Calculated properties

With SevenNet-l3i5 (machine-learned potential), we obtain for Zr2Pt3Pd3 [Pmmm, no. 47] a formation enthalpy of -0.92 eV atom⁻¹. With r²SCAN, we obtain for Pt4CuZn8 [Pmm2] a computed E_gap of 0.00 eV. Calculations on Mn3Co2 [C2/c, no. 15] with HSE06 yield a computed E_gap of 0.00 eV. With r²SCAN, we obtain for Ta2Co2Au [P4/mbm, no. 127] a bulk modulus B of 213 GPa. Calculations on PbGe7 [I-42m, no. 121] with r²SCAN (remark: metallic, and in good metals electrons carry most of the heat; the lattice part leaves out scattering by electrons, so may be too high) yield a lowest q = 0 optical phonon frequency ν_opt (minus sign if imaginary) of 59.66 cm⁻¹, a κl,avg (300 K) of 15.78 W/mK, a phonon thermal conductivity κph in the plane normal to c at 300 K of 16.49 W/mK, a lattice thermal conductivity κL along c at 300 K of 14.36 W/mK and a directionally averaged lattice thermal conductivity at 300 K without isotope scattering of 16.58 W/mK. With r²SCAN, we obtain for KSc(SO4)2 [C2/m, no. 12] a formation enthalpy of -2.21 eV atom⁻¹. With r²SCAN, we obtain for SrEuSi2N4 [I-4, no. 82] a μ_0M_s of 0.78 T. With r²SCAN, we obtain for MnFe2B4 [Immm, no. 71] a net magnetic moment μ of 0.00 μB per atom. Calculations on Y5Mg3 [P4/mmm, no. 123] with r²SCAN yield an electron count per formula unit in the interstitial region of 0.50. With r²SCAN, we obtain for HgZn2Si3As6 [Fdd2, no. 43] a clamped-ion permittivity ε∞ computed with the r2SCAN functional of 12.26. Calculations on Mn5Si3-type Zr5Si3 [P63/mcm] with r²SCAN yield a line resistivity at 8 nm linewidth and 300 K (square cross-section, r2SCAN with any spin-orbit coupling correction) of 34.0 micro-ohm cm, an electron Drude lifetime τD at T = 300 K from r2SCAN, with spin–orbit correction if any of 16.2 fs, an electrical resistivity due to phonon scattering at 77 K in the Ziman approximation, using r2SCAN with any correction for spin-orbit interaction of 5.12 micro-ohm cm, a plasma frequency (r2SCAN, with any SOC correction) of 2.80 eV, a temperature coefficient of the phonon-limited resistivity at 300 K (r2SCAN, with any spin-orbit correction) of 0.374 % per K and a ρ_max/ρ_min over directions (r2SCAN, SOC-corrected where applicable) of 2.03. With r²SCAN+rVV10 shifted to the HSE06 gap, we obtain for K2ZrI4Cl2 [C2/m, no. 12] a computed absorption onset relative to the band gap of 0.28 eV, a direct optical absorption onset E_onset at 10 μm⁻¹ of 3.03 eV, an optical absorption coefficient for vertical transitions at a wavelength of 589 nm of 0.00 per μm and an ideal solar conversion efficiency of a 0.5 micron thick PV cell without phonon-assisted absorption of 6.3 %.